{"formula": "Mn2Cl2BrI", "sg": "Cm", "case": "moments aligned in the same direction", "xc": "hybrid DFT (HSE06)", "maximum local spin moment [Bohr magnetons]": 4.580}
{"formula": "HfPo", "sg": "P63/mmc", "xc": "DFT (r2SCAN)", "resistivity × MFP, worst axis [×10⁻¹⁶ Ω m²]": 33.4}